Computed values

DFT-r2SCAN run on ScCo (space group Pm-3m) finished: K0 = 101 GPa